formula; symmetry; method; result
AuS2Sb2; P21/m, No. 11; r2SCAN+rVV10; "energy above hull 112 meV/atom; cohesive energy 3.22 eV/atom; states at Fermi level 0.18 per eV per atom; unenhanced Sommerfeld coefficient 2.10 mJ/(mol K²); density 6.43 g/cm³; formation energy with spin-orbit coupling -0.103 eV/atom"
Ca3Pd7Si4; C2/m; r²SCAN; "energy above hull 42 meV/atom; cohesive energy 4.62 eV/atom; states at Fermi level 0.43 per eV per atom; unenhanced Sommerfeld coefficient 14.3 mJ/(mol K²); density 6.77 g/cm³"
LaCoAl; P21/c; r²SCAN; "energy above hull 64 meV/atom; cohesive energy 4.39 eV/atom; states at Fermi level 0.59 per eV per atom; unenhanced Sommerfeld coefficient 4.20 mJ/(mol K²); density 5.91 g/cm³"
La5Pt; Cm, No. 8; r²SCAN; "energy above hull 79 meV/atom; cohesive energy 4.61 eV/atom; states at Fermi level 0.92 per eV per atom; unenhanced Sommerfeld coefficient 12.96 mJ/(mol K²); density 7.01 g/cm³; formation energy with spin-orbit coupling -0.379 eV/atom"
Au3RuY4; P4/mmm, No. 123; r²SCAN; "energy above hull 30 meV/atom; cohesive energy 4.91 eV/atom; states at Fermi level 0.59 per eV per atom; unenhanced Sommerfeld coefficient 11.12 mJ/(mol K²); density 9.83 g/cm³; formation energy with spin-orbit coupling -0.806 eV/atom"
Be2CdS3; I-4m2, No. 119; GGA-PBEsol; "lowest optical phonon at the zone centre (negative if imaginary) 85.52 cm⁻¹; mean linear thermal expansion coefficient at 300 K 6.140 10⁻⁶/K; mean Grüneisen parameter at 300 K 0.781; heat capacity at constant pressure at 300 K 121.50 J/(mol K); entropy at 298.15 K 133.62 J/(mol K)"
Au12In3Ga; P4/mmm; r²SCAN; "energy above hull 46 meV/atom; cohesive energy 3.28 eV/atom; states at Fermi level 0.32 per eV per atom; unenhanced Sommerfeld coefficient 12.2 mJ/(mol K²); density 15.94 g/cm³; formation energy with spin-orbit coupling -0.090 eV/atom"
Mg2SnTi; P4/mmm, No. 123; r²SCAN; "energy above hull 41 meV/atom; cohesive energy 3.05 eV/atom; states at Fermi level 0.27 per eV per atom; unenhanced Sommerfeld coefficient 2.56 mJ/(mol K²); density 4.45 g/cm³; formation energy with spin-orbit coupling -0.205 eV/atom"